Calculated properties

Formula	Symmetry	Theory	Wavelength (dip in reflectance) [nm]	Reflectance (dip in reflectance) [%]
PrCuGa3	I4mm	DFT (r2SCAN)	700	55
Ca-Y-Rh compound CaYRh2	P4/mmm	DFT (r2SCAN)	440	34
La-Au-In compound La3AuIn2	P4/mmm	DFT (r2SCAN)	720	58
strontium aluminum titanium oxide (Sr3Al2TiO9)	P-3m1	DFT (r2SCAN)	700	2